Mg4IrPd (I422), spin-orbit: if heavy | the Boltzmann equation for a metal (r2SCAN, scaled by Ziman's formula, with PBEsol's spin-orbit correction) | phonon contribution to the resistivity at 77 K from Ziman's formula with the r2SCAN functional and any spin-orbit coupling (SOC) correction 1.25 micro-ohm cm
Rb2TeCl4F2 (C2/m) | r2SCAN+rVV10 | energy above the hull (EAH) 51 meV/atom | crystal binding energy relative to isolated atoms 3.14 eV per atom | crystallographic density D_x 3.48 g/cm3 | formation energy with SOC -1.892 eV per atom
SrBiAs (Cmcm), (001) surface, 8.7 Å film | r²SCAN | mean nearest-neighbour (NN) spacing 2.866 angstrom | slab thickness between the outermost nuclei 6.701 angstrom | shortest interatomic distance 2.428 angstrom
BaScRhO6 (P312) | revTPSS | D(E) averaged from about 0.2 eV below to about 0.2 eV above E_F 0.586 states/eV per atom | near-E_F spin polarization 76.78 % | maximum local spin moment 0.978 Bohr magnetons
(10-10) Ba4Ge3S9Cl2 surface (P6_3), terminated by S (out of BaS), with half a plane of Cl, Ba (out of BaS) and S beneath | r2SCAN+rVV10 | Δz of surface S (positive away from the slab center) -0.02 angstrom
FrSnSb (P6_3mc) | r2SCAN shifted to the HSE06 gap+SOC | long-wavelength limit of the optical refractive index n_∞ 3.53 | optical dielectric constant 12.4 | real part of the complex refractive index at 589 nm 3.67 | Δn(λ → ∞) 0.139 | birefringence at 589 nm 0.802 | threshold energy for direct absorption of 1 per micrometer 0.38 eV
MgNi2Cl6 (C2/m) | r2SCAN+U+rVV10 | average volume per atom 20.6 Å^3/atom
Rb2HgO2 (I4/mmm) | r²SCAN | EFG tensor eigenvalue V_zz for Rb 5.31 ×10²¹ V/m² | EFG asymmetry (Rb) 0.00 | magnitude of the Rb quadrupole coupling constant 17.2 MHz | highest Rb NQR frequency 8.58 MHz | EFG tensor eigenvalue V_zz for O 14.1 ×10²¹ V/m² | EFG asymmetry (O) 0.00
Cr3Am(BO3)4 (C2) | r2SCAN+U | hole effective mass along a direction 14° from [10−1] 9.1 m0 | b-axis hole mass m_h,b 11 m0 | hole effective mass along a direction 2° from [101] 27 m0
Ag5Fe2F12 (C2/m) | r2SCAN+U | shear modulus 11.8 GPa | Young's modulus E 33.2 GPa | ν 0.40 | crystallographic density D_x 5.31 g/cm3 | B 51.4 GPa | universal anisotropy index A^U 3.3
CaCoTeO6 (C2) | r2SCAN+U | n-type DOS effective mass 16 m0 | 300 K effective density of conduction-band states N_C 1.5e+21 cm^-3 | energy offset of the next same-spin conduction band 0.56 eV | separation between the spin-up and spin-down conduction band minima 0.25 eV | valence-band hole effective mass 3.3 m0 | m_dh* 3.3 m0
SrZn2Ge2 (P4/nmm) | r²SCAN | average Sr Bader charge 1.39 e | average Zn Bader charge 0.08 e | average Ge Bader charge -0.77 e
(110) Fe2Se3 surface (Pmmn) | r²SCAN | E_surf 0.38 J m⁻²
AlN, Ca substituting for Al neighboring the Al vacancy (Ca_{Al}–V_{Al}) | r²SCAN (remark: Ca_Al–v_Al(+1) can rearrange into a lower defect; the host may rearrange around Ca_Al–v_Al(+1); Ca_Al–v_Al can rearrange into a lower defect; v_Al can rearrange into a lower defect) | binding energy for (Ca_{Al}-V_{Al})^{+} formed from Ca_{Al}^{0} + V_{Al}^{+} (positive = bound) 1.39 eV
La6Mg23S (Fm-3m) | r²SCAN | PDOS(E_F) of lanthanum 5d orbitals per eV per atom of La 1.84 | PDOS(E_F) of lanthanum 4f orbitals per eV per atom of La 0.11 | PDOS(E_F) of sulfur 3p orbitals per eV per atom of S 0.037
LaHfPd4Al2 (P-6m2) | r²SCAN | reflectivity at 450 nm 42 % | reflectivity at 550 nm 32 % | reflectivity at 633 nm 43 % | reflectivity at 650 nm 44 %
La3Pd2PtSn3 (P-62m) | r²SCAN | average La Bader charge 1.46 e | average Pd Bader charge -1.20 e | average Pt Bader charge -1.42 e | average Sn Bader charge -0.18 e
Ca2PtGe3 (Cm) | r²SCAN | average Bader volume of Ca 13.7 Å^3 | average Bader volume of Pt 27.6 Å^3 | average Bader volume of Ge 22.6 Å^3
In6MoO12 (R-3), Mo vacancy (V_{Mo}) | r2SCAN with HSE06 band edges | luminescence band width at 300 K for capture of a hole by the defect with charge -2 0.56 eV
KHf2(AsO4)3 (R-3c) | r²SCAN | calculated energy band gap 5.06 eV
K2Ag2TiS4 (C222) | r2SCAN+rVV10 | hole effective mass along the a axis 0.53 m0 | hole effective mass along the c axis 0.59 m0
V5W4Al (P4/mmm) | r²SCAN | EFG tensor eigenvalue V_zz for Al -1.12 ×10²¹ V/m² | EFG asymmetry (Al) 0.00 | magnitude of the Al quadrupole coupling constant 3.98 MHz | highest Al NQR frequency 1.19 MHz
Al6Am4O12Te (I-43m) | r²SCAN | average volume per atom 17.8 Å^3/atom
Ta2RuAl3 (P63/mmc) | MACE-MPA-0 (machine-learned potential) | lowest zone-center optical phonon frequency (negative if imaginary) 76.00 cm^-1
Sc4Ti15WN20 (P4/m) | r²SCAN | crystallographic density D_x 5.75 g/cm3 | crystal binding energy relative to isolated atoms 6.63 eV per atom | DOS at E_F 0.38 per eV per atom
TlCu2InCl6 (R-3) | vdW-DF-cx | lowest zone-center optical phonon frequency (negative if imaginary) 19.57 cm^-1
Ag2CdGeS4 (I-42m) | r²SCAN | E_f -0.43 eV per atom
GaAl3P2As2 (R3m), neutral P vacancy (V_{P}) (next to 3 Al and 1 Ga), 32-atom host supercell | optPBE-vdW | calculated largest energy gap near the Fermi level 0.436 eV | calculated energy gap between occupied and unoccupied states 0.000 eV
(131) MnFe2Si3 surface (Cmmm) | r²SCAN | vacuum work function 4.66 eV
ZrAgInSn (Pmmm) | r²SCAN | ε′(633 nm) 3.9 | ε_2 at 633 nm 26
Cs3(NH3)4H3 (I-43d) | r²SCAN | Cs 5p electron count per atom (filled states) 6.0 | band center ε_5p − E_VBM of occupied Cs states -7.85 eV | N 2p electron count per atom (filled states) 4.4 | band center ε_2p − E_VBM of occupied N states -4.89 eV | H 1s electron count per atom (filled states) 0.7 | band center ε_1s − E_VBM of occupied H states -3.83 eV
HgZn3Se4 (Pmn2_1), Zn antisite on the Hg site (Zn_{Hg}), in the growth regime where the defect forms most readily | r2SCAN+rVV10 with HSE06 band edges | defect formation energy at mid-gap 0.01 eV